Computed values

formula  symmetry  functional  remark  result
NaLi₃Si₆  Pnma, #62  r2SCAN shifted to the HSE06 gap  -  calculated absorption onset energy minus bandgap 0.91 eV; photon energy hν at the 10 per micron onset of direct absorption 1.94 eV; direct absorption coefficient at 589 nm 16 per μm; ideal solar cell efficiency for a 0.5 μm thick absorber with direct absorption only 7.1 %
KAgBr₄  C2/c, #15  r2SCAN+rVV10 shifted to the HSE06 gap  -  calculated absorption onset energy minus bandgap 0.02 eV; photon energy hν at the 10 per micron onset of direct absorption 1.50 eV; direct absorption coefficient at 589 nm 41 per μm; ideal solar cell efficiency for a 0.5 μm thick absorber with direct absorption only 32.5 %
NiCo₂SiO₄  Cm, #8  r2SCAN+U shifted to the HSE06 gap  -  calculated absorption onset energy minus bandgap 1.38 eV; photon energy hν at the 10 per micron onset of direct absorption 2.37 eV; direct absorption coefficient at 589 nm 0.00 per μm; ideal solar cell efficiency for a 0.5 μm thick absorber with direct absorption only 4.8 %
Na₄Sc₃CrTe₈  R-3m, #166  r2SCAN+rVV10 shifted to the HSE06 gap  -  calculated absorption onset energy minus bandgap 0.39 eV; photon energy hν at the 10 per micron onset of direct absorption 1.97 eV; direct absorption coefficient at 589 nm 11 per μm; ideal solar cell efficiency for a 0.5 μm thick absorber with direct absorption only 18.5 %
RbCaTiBr₆  C2/c, #15  r2SCAN+U+rVV10 shifted to the HSE06 gap  -  calculated absorption onset energy minus bandgap 0.13 eV; photon energy hν at the 10 per micron onset of direct absorption 4.01 eV; direct absorption coefficient at 589 nm 0.00 per μm; ideal solar cell efficiency for a 0.5 μm thick absorber with direct absorption only 2.1 %
SrFeO₃ (strontium ferrate(IV))  P2₁/m, #11  r2SCAN+U shifted to the HSE06 gap  -  calculated absorption onset energy minus bandgap 0.41 eV; photon energy hν at the 10 per micron onset of direct absorption 1.97 eV; ideal solar cell efficiency for a 0.5 μm thick absorber with direct absorption only 18.0 %
DyMoB₄  Pbam, #55  r2SCAN shifted to the HSE06 gap  4f levels left out  calculated absorption onset energy minus bandgap 0.14 eV; photon energy hν at the 10 per micron onset of direct absorption 0.97 eV; direct absorption coefficient at 589 nm 53 per μm; ideal solar cell efficiency for a 0.5 μm thick absorber with direct absorption only 12.8 %
ScCr3O9  Cc  r2SCAN+U shifted to the HSE06 gap  -  calculated absorption onset energy minus bandgap 0.01 eV; photon energy hν at the 10 per micron onset of direct absorption 2.30 eV; direct absorption coefficient at 589 nm 0.00 per μm; ideal solar cell efficiency for a 0.5 μm thick absorber with direct absorption only 16.6 %